Simulation summary

MACE-MPA-0 (machine-learned potential) gives Cd2GeSe4 (I-42m) an energy of formation of -0.48 eV/atom.
r2SCAN meta-GGA gives In₂Ga₃N₃As₂ (No. 160) an energy of formation of -0.08 eV/atom.
r2SCAN meta-GGA gives La₃MgSn₁₂ (No. 123) an energy of formation of -0.39 eV/atom.
r2SCAN meta-GGA predicts that NiIrPt (P4/nmm) has an energy of formation of -0.03 eV/atom.